Simulation summary

Q: What does r2SCAN meta-GGA give for interstitial F in CaF2 (Fm-3m)?
A: The trap level E<sub>t</sub> − E<sub>v</sub> (0/−) is 1.01 eV.